DFT results

trigonal KLi<sub>3</sub>Se<sub>2</sub> (P-3m1) was studied in r2SCAN+rVV10, where its net magnetic moment equals 0.00 μB/formula unit.
Within r2SCAN+rVV10, triclinic Sr<sub>4</sub>ZrN<sub>4</sub> (P-1) is found to have a total spin moment of 0.00 μB per formula unit.